triclinic SbTeSe$_{3}$ in No. 2 / vdW-DF-cx / magnetic moment 0.00 μB/formula unit
LiLa2O2(AsO4) in P-1 / r2SCAN / magnetic moment 0.00 μB/formula unit
monoclinic ScAgLu$_{22}$Ba$_{12}$O$_{48}$ in No. 6 / r2SCAN / magnetic moment 0.00 μB/formula unit
Li5MnO3 in C2/m / PBE / magnetic moment 0.00 μB/formula unit
Cr2MoN3 in P-62c / PBEsol (remark: another spin order may be lower) / magnetic moment 1.12 μB/formula unit
Zn15OsO16 in P1 / r2SCAN / magnetic moment 4.00 μB/formula unit
tetragonal MnPb$_{2}$O$_{4}$ in No. 114 / LAK (remark: in its own antiferromagnetic order) / magnetic moment 0.00 μB/formula unit
orthorhombic GaMg$_{2}$SbN$_{4}$ in No. 31 / HSE06 / magnetic moment 0.00 μB/formula unit
tetragonal In$_{2}$Mg in No. 141 / PBE / magnetic moment 0.00 μB/formula unit
orthorhombic Cr$_{3}$B$_{4}$ in No. 71 / rVV10 / magnetic moment 0.00 μB/formula unit
RhNi3 in P63/mmc / PBEsol+SOC / magnetic moment 3.02 μB/formula unit
FeAs2O6 in Pmna / PBE+U (remark: another spin order may be lower) / magnetic moment 4.00 μB/formula unit